Computed values

Within r2SCAN, scandium oxybromide (Pmmn, no. 59) is found to have a separation ΔE between the top valence band and the next lower band at the hole band edge of 0.05 eV and a minimum energy spacing between the highest and second-highest valence bands near the band edge of 0.00 eV. Within r2SCAN+rVV10, HgCd<sub>2</sub>F<sub>6</sub> (P-3m1, no. 164) is found to have a separation ΔE between the top valence band and the next lower band at the hole band edge of 0.00 eV, a minimum CB to CB+1 separation ΔE<sub>min</sub> around the CBM of 2.48 eV and a minimum energy spacing between the highest and second-highest valence bands near the band edge of 0.00 eV. Within r2SCAN, Tl<sub>2</sub>FeIF<sub>4</sub> (P2<sub>1</sub>/c, no. 14) is found to have a separation ΔE between the top valence band and the next lower band at the hole band edge of 0.00 eV, a minimum CB to CB+1 separation ΔE<sub>min</sub> around the CBM of 0.19 eV and a minimum energy spacing between the highest and second-highest valence bands near the band edge of 0.00 eV. KMn4As3 (P4/mmm) was studied in r2SCAN+rVV10, where its separation ΔE between the top valence band and the next lower band at the hole band edge equals 0.00 eV, its minimum CB to CB+1 separation ΔE<sub>min</sub> around the CBM equals 0.00 eV and its minimum energy spacing between the highest and second-highest valence bands near the band edge equals 0.00 eV.